{"formula": "AgInSn", "sg": "Ima2", "xc": "vdW-DF-C09", "softest optical mode frequency at q = 0 (negative if unstable) [1/cm]": 41.86}
{"formula": "tetragonal Cs2CaI4", "sg": "I4/mmm, #139", "xc": "DFT-r2SCAN", "softest optical mode frequency at q = 0 (negative if unstable) [1/cm]": 21.11, "average electronic part of the relative permittivity": 2.935, "long-wavelength index of refraction (isotropic average)": 1.713, "birefringence (n_e − n_o)": -0.009}
{"formula": "tetragonal ordered Sn0.25Si0.75", "sg": "P-4m2, #115", "case": "at 2 GPa", "xc": "GFN1-xTB (tight binding)", "softest optical mode frequency at q = 0 (negative if unstable) [1/cm]": 63.91}
{"formula": "cubic MnRuNiAl", "sg": "F-43m, #216", "case": "+2.25% uniaxial strain along [001], other dimensions held", "xc": "DFT-HSE06", "softest optical mode frequency at q = 0 (negative if unstable) [1/cm]": 193.0}
{"formula": "trigonal MgCd2S3", "sg": "P3m1, #156", "case": "-3% biaxial strain in the (0001) plane, other dimensions held", "xc": "DFT-PBEsol", "softest optical mode frequency at q = 0 (negative if unstable) [1/cm]": 23.69, "average electronic part of the relative permittivity": 5.437, "long-wavelength index of refraction (isotropic average)": 2.332, "birefringence (n_e − n_o)": 0.014}
{"formula": "NbAg4", "sg": "I4/m", "case": "on the lattice of NbPd4", "xc": "MACE-MPA-0 (machine-learned potential)", "softest optical mode frequency at q = 0 (negative if unstable) [1/cm]": 139.5}
{"formula": "V2Pd3Pt3", "sg": "Fmmm", "xc": "DFT-PBEsol", "softest optical mode frequency at q = 0 (negative if unstable) [1/cm]": 52.28}
{"formula": "trigonal CsSrBiBr6", "sg": "P312, #149", "case": "-0.8% biaxial strain in the (11-20) plane", "xc": "DFT-PBEsol", "softest optical mode frequency at q = 0 (negative if unstable) [1/cm]": 10.99, "average electronic part of the relative permittivity": 3.140, "long-wavelength index of refraction (isotropic average)": 1.772}